With r2SCAN+rVV10, we obtain for Sr3Sb2 (space group P-3m1) a stiffness matrix element C11 of 59.0 GPa, a stiffness matrix element C12 of 26.6 GPa, a stiffness matrix element C13 of 24.8 GPa, a stiffness matrix element C33 of 33.0 GPa, a stiffness matrix element C44 of 22.9 GPa and a stiffness matrix element C14 of -5.0 GPa.

With HSE06, we obtain for monoclinic Cs₂NaCu₂Cl₆ (space group #12) a calculated E_g of 0.1 eV.

Calculations on trigonal Ba₃ZrNb₂O₉ (space group #164) with r2SCAN (remark: without LO-TO splitting) yield a highest phonon wavenumber at q = 0 (without LO–TO splitting) of 699 cm⁻¹.

Calculations on tetragonal Mg₄TiRh₅ (space group #123) with r2SCAN yield a shear elastic modulus of 71.2 GPa, a Young's modulus (Y) of 183 GPa, a transverse contraction ratio of 0.28, a density of 7.44 g cm⁻³, a bulk modulus of 141 GPa and an A_U of 0.08.

Calculations on electrons in ε-VO(PO4) (space group Cc) with r2SCAN+SOC yield an absolute Seebeck coefficient S(T = 600 K) at doping level N = 1e+18 cm⁻³ of -772 uV/K, an absolute Seebeck coefficient S(T = 600 K) at doping level N = 1e+19 cm⁻³ of -574 uV/K, an absolute Seebeck coefficient S(T = 600 K) at doping level N = 1e+20 cm⁻³ of -377 uV/K and an absolute Seebeck coefficient S(T = 600 K) at doping level N = 1e+21 cm⁻³ of -193 uV/K.

Calculations on orthorhombic Cd₂AsI (space group #33) with r2SCAN+rVV10 yield a density of 5.34 g cm⁻³, an E_compound − E_competing phases of 18 meV per atom and a cohesive energy of 2.14 eV atom⁻¹.

With HSE06, we obtain for K2Cu3RhF12 (space group C2) a largest sphere-integrated Cu moment magnitude of 0.84 μB and a largest sphere-integrated Rh moment magnitude of 0.61 μB.

Calculations on Al_Si in orthorhombic magnesium orthosilicate (space group #36) with HSE06 (remark: further charges may be stable) yield a (-/0) thermodynamic transition level above the valence band edge of 0.63 eV and a (-/0) thermodynamic transition level below the conduction band edge of 6.11 eV.